DFT results

Formula	Space group	Functional	Cell volume per atom [A^3/atom]
Fe2RhO	P3m1, trigonal	r2SCAN	12.2